First-principles data

IrPt4 (space group I4/m) by DFT (PBEsol) -> cell volume (Z = 2) 148.3 Å³
luzonite-type Ga₃InP₄ by HSE06 hybrid DFT -> cell volume 173.1 Å³, number of formula units Z 1
A15 V₃Sb (space group Pm3̄n) by AM05 -> cell volume 116.9 Å³, number of atoms in the cell 8, volume per atom 14.61 Å³
GaIn₃O₆ (gallium indium oxide) (space group Cm) by DFT (PBE) -> cell volume 265.4 Å³, number of atoms in the cell 20, volume per atom 13.27 Å³
TlZn₂I₅ (thallium zinc iodide) (space group C2) by HSE06 hybrid DFT -> cell volume (Z = 2) 715.8 Å³
CuBaSeF (space group P4/nmm) by HSE06 hybrid DFT -> cell volume (Z = 2) 165.4 Å³, volume per atom 20.67 Å³
Ba3Si6O12N2 (space group P-3) by r2SCAN+rVV10 -> cell volume 312.6 Å³, number of atoms in the cell 23
NbMoN₂ (niobium molybdenum nitride) (space group Pmm2) by DFT-LDA -> cell volume (Z = 1) 40.34 Å³, volume per atom 10.09 Å³
TaNb2VS10 (space group Pm) by r2SCAN+D3(BJ) -> cell volume (14 atoms) 377.1 Å³
TaW₃Si₈ (tantalum tungsten silicide) (space group C2/m) by DFT (PBEsol) -> cell volume 327.8 Å³, number of formula units Z 2
K₄Cu₃O₅B (space group Pmmn) by r2SCAN+U -> cell volume 943.8 Å³, number of formula units Z 4
Ti-Al-Sn compound Ti₆AlSn (space group Pmm2) by DFT (PBEsol) -> cell volume 134.4 Å³, number of formula units Z 1
Ca-Ag compound Ca₃Ag₂ (space group P4/mbm) by DFT (PBE) -> cell volume 292.5 Å³, number of formula units Z 2
InSe (indium selenide) (space group I4̄2d) by vdW-DF3-opt2 -> cell volume (16 atoms) 476.5 Å³
NbCoSn (space group F-43m) by r2SCAN meta-GGA -> cell volume (Z = 4) 208.6 Å³
Ca-Mg-Ag-Y compound CaMgAgY (space group F4̄3m) by HSE06 hybrid DFT -> cell volume (16 atoms) 428.9 Å³, volume per atom 26.81 Å³
TaSe₂ (tantalum selenide) (space group R3̄m) by SCAN+rVV10 -> cell volume (hexagonal axes) 202.1 Å³, number of atoms in the cell 9
Sr4Cr5O9 (space group Cmmm) by r2SCAN+rVV10 -> cell volume 480.6 Å³, number of atoms in the cell 36
RbAsSe₂ (space group P2₁/c) by r2SCAN+rVV10 -> cell volume 543.4 Å³, number of atoms in the cell 16
PdPtAgH (palladium platinum silver hydride) (space group P3m1) by r2SCAN+rVV10 -> cell volume (Z = 1) 49.32 Å³
CsCl-type TlBr by r2SCAN+rVV10 -> cell volume (2 atoms) 61.46 Å³
MgCdCu₄O₆ (magnesium cadmium copper oxide) (space group Pmm2) by SevenNet-0 (machine-learned potential) -> cell volume (12 atoms) 136.8 Å³
Ti-Ag-Al compound Ti₅AgAl₄ (space group P4/mmm) by DFT (PBEsol) -> cell volume (Z = 1) 158.5 Å³
CuPbF₆ (copper lead fluoride) (space group R3̄) by r2SCAN meta-GGA -> cell volume (hexagonal axes, 24 atoms) 339.6 Å³, volume per atom 14.15 Å³